Computed values

Task: estimate the HSE06 with r²SCAN's spin-orbit shift result for a PtTeS/MoSTe van der Waals heterostructure (remark: unreliable, as it has next to no gap).
Answer: theoretical band gap of MoSTe 1.49 eV and theoretical band gap of PtTeS 1.23 eV

Q: What does r²SCAN+rVV10 give for C26H18Br2Cl2CuN4O6S2 (No. 2)?
A: The mean atomic volume is 11.2 Å^3/atom.